DFT results

Ni20B6Sn3 [Fm-3m] was studied in DFT-PBE, where its volume of the unit cell (Z = 4) equals 1213 Å³.